GeB2O5 [#5] / hybrid DFT (HSE06) / cell volume V (Z = 4): 321.3 Å³
Gd3UN4 [#139] / DFT (r2SCAN) / volume of the unit cell (16 atoms): 242.1 Å³